DFT results

We ran SevenNet-l3i5 (machine-learned potential) on YNiSb [F-43m] and found that its unit cell volume (12 atoms) is 257.4 Å³ and its volume per atom is 21.45 Å³.
We ran DFT-r2SCAN on In2TeS5 [P1] and found that its unit-cell volume is 231.8 Å³, its number of formula units Z is 1 and its volume per atom is 28.98 Å³.